Formula & Space group & Functional & Result \\
\hline
BaCaPI & R3m & PET-OMat-S+D3(BJ) (machine-learned potential) & cell volume (hexagonal axes) 404.0 Å³; number of atoms in the cell 12 \\
Ti4MnNiZnMgO12 & P1, #1 & r²SCAN+U & cell volume 208.2 Å³; number of atoms in the cell 20 \\
NpB2C & R-3m, #166 & PBE & cell volume (hexagonal axes) 396.0 Å³; number of atoms in the cell 36 \\
GaPd7Ca2P3 & I-4m2, #119 & r2SCAN & cell volume (26 atoms) 436.0 Å³ \\